DFT results

| Compound | Space group | Case | Theory | Remark | Result |
|---|---|---|---|---|---|
| IrCo7Ni2 | C2/m | - | PBEsol+DMFT | - | γ_el 127.5 mJ/(mol K²) |
| TiCo3 (0001) | P6_3/mmc | slab thickness = 10.3 Å | PBEsol+DMFT | - | γ_el 32.880 mJ/(mol K²) |
| full-Heusler ScAu2Al | - | - | DFT-r2SCAN | - | heat capacity C_v at 50 K 46.8 J/(mol K); heat capacity C_v at 100 K 72.0 J/(mol K); heat capacity C_v at 200 K 90.4 J/(mol K); heat capacity C_v at 298 K 95.2 J/(mol K); heat capacity C_v at 600 K 98.8 J/(mol K); heat capacity C_v at 1000 K 99.2 J/(mol K) |
| SrZrPt2Ga2 | P-3m1 | - | DFT-r2SCAN | - | E above hull 6 meV atom⁻¹; atomization energy per atom 5.08 eV atom⁻¹; density of states at the Fermi level 0.63 per eV per atom; bare linear specific-heat coefficient γ_b 8.94 mJ/(mol K²); density 9.40 g/cc; heat of formation with spin-orbit effects included -0.987 eV atom⁻¹ |
| TaRhZn2 | P4mm | - | DFT-r2SCAN | - | E above hull 110 meV atom⁻¹; atomization energy per atom 4.38 eV atom⁻¹; density of states at the Fermi level 0.28 per eV per atom; bare linear specific-heat coefficient γ_b 2.64 mJ/(mol K²); density 11.65 g/cc; heat of formation with spin-orbit effects included -0.295 eV atom⁻¹ |
| Tl3Ga9O2S13 | P-6 | - | DFT-r2SCAN | - | S_vib(50 K) 167 J/(mol K); S_vib(100 K) 362 J/(mol K); S_vib(200 K) 670 J/(mol K); S_vib(298 K) 894 J/(mol K); S_vib(600 K) 1334 J/(mol K); S_vib(1000 K) 1671 J/(mol K) |
| Al2O3–B2O3–CaO–SiO2 glass (35.2 mol% Al2O3, 24.8 mol% B2O3, 27.2 mol% CaO, 12.8 mol% SiO2) | - | - | r2SCAN+rVV10 | a learned potential made the glass | lattice vibrational entropy at 300 K 1.74 k_B per atom; zero-point energy per atom 100 meV atom⁻¹ |
| TiRh3Ge2 | P6_3/mmc | - | DFT-r2SCAN | - | E above hull 52 meV atom⁻¹; atomization energy per atom 5.48 eV atom⁻¹; density of states at the Fermi level 0.38 per eV per atom; bare linear specific-heat coefficient γ_b 5.40 mJ/(mol K²); density 9.60 g/cc |
| Bi2MgSnO6 | R3 | - | DFT-r2SCAN | - | heat capacity C_v at 50 K 42 J/(mol K); heat capacity C_v at 100 K 91 J/(mol K); heat capacity C_v at 200 K 166 J/(mol K); heat capacity C_v at 298 K 202 J/(mol K); heat capacity C_v at 600 K 235 J/(mol K); heat capacity C_v at 1000 K 244 J/(mol K) |
| Nb2NiSi2 | Immm | - | PBEsol+DMFT | - | γ_el 3.370 mJ/(mol K²) |
| Au5Sn with Zn on 10 of 20 Au sites and Al on 1 of 4 Sn sites | - | - | DFT-r2SCAN | it fails the test of stability | relative formation volume 2.95 %; heat of formation (ΔH_form) -0.1585 eV/atom; formation energy relative to competing phases 0.0625 eV/atom |
| BaLaCu10 | Pmmm | - | DFT-r2SCAN | - | E above hull 40 meV atom⁻¹; atomization energy per atom 3.79 eV atom⁻¹; density of states at the Fermi level 0.48 per eV per atom; bare linear specific-heat coefficient γ_b 13.7 mJ/(mol K²); density 7.84 g/cc |